AuNiO2 in P63/mmc; HSE12s (remark: doubtful); conventional cell volume (8 atoms) 92.18 Å³
GaInS2 in R3m; DFT (LDA); volume of the unit cell (hexagonal axes) 271.0 Å³; number of formula units Z 3
B2Pd3 in Pbcn; DFT-r2SCAN; volume of the conventional unit cell (Z = 4) 238.8 Å³; volume per atom 11.94 Å³
AlLu2O6Sc in R3; MACE-MPA-0 (machine-learned potential); unit-cell volume (hexagonal axes) 356.5 Å³; number of formula units Z 3; volume per atom 11.88 Å³